We ran r2SCAN meta-GGA on Cu4Zr6N6Se5 in R-3m and found that its shear modulus G is 60 GPa and its tensile modulus is 159 GPa.

We ran r2SCAN meta-GGA on ZrFe4Ir in F-43m and found that its shear modulus G is 87.0 GPa, its tensile modulus is 225 GPa, its Poisson's coefficient ν is 0.29, its theoretical density is 10.3 g/cm³, its bulk modulus −V(∂P/∂V) is 183 GPa and its universal elastic anisotropy index is 0.07.

We ran r2SCAN+U on Sr4CoIr3O12 in P-1 and found that its shear modulus G is 63.8 GPa, its tensile modulus is 170 GPa, its Poisson's coefficient ν is 0.33, its theoretical density is 7.97 g/cm³ and its bulk modulus −V(∂P/∂V) is 166 GPa.

We ran r2SCAN+rVV10 on Ba2CaIn2Bi4 in C2/m and found that its shear modulus G is 14.4 GPa, its tensile modulus is 37.3 GPa, its Poisson's coefficient ν is 0.30, its theoretical density is 7.33 g/cm³, its bulk modulus −V(∂P/∂V) is 29.6 GPa and its universal elastic anisotropy index is 2.1.